Computed values

PdAuIn₄Sb₄ (No. 21) by MACE-MPA-0 (machine-learned potential) → conventional cell volume 517.2 Å³, number of formula units Z 2
Cs₂RaP₂O₆ (No. 166) by r2SCAN → cell volume (hexagonal axes, Z = 3) 661.0 Å³, volume per atom 20.03 Å³
Cs₃SmSb₂O₆ (No. 164) by r2SCAN → unit cell volume 273.5 Å³, number of atoms in the cell 12
indium antimonate (InSbO₄) (No. 12) by r2SCAN → cell volume V 339.9 Å³, number of formula units Z 4
CsCl-type RuSi (Pm-3m) by MACE-MPA-0 (machine-learned potential) → unit cell volume (Z = 1) 25.23 Å³, volume per atom 12.61 Å³
Li13Sn5 (P-3m1) by r2SCAN → volume of the conventional unit cell 324.0 Å³, number of formula units Z 1
Ag₂ZnSiTe₄ (No. 121) by PET-OMat-S (machine-learned potential) → unit cell volume 493.7 Å³, number of formula units Z 2, volume per atom 30.85 Å³
layered caesium antimony iodide by LAK → cell volume V 674.1 Å³, number of formula units Z 1